{"compound": "Ag3BiO4", "space_group": "P-43n", "system": "(111) surface, ending in half a plane of Bi over O and, on the other side, ending in half a plane of Bi over 3 O", "method": "r²SCAN", "mean tensile surface stress averaged over directions [N/m]": 0.6}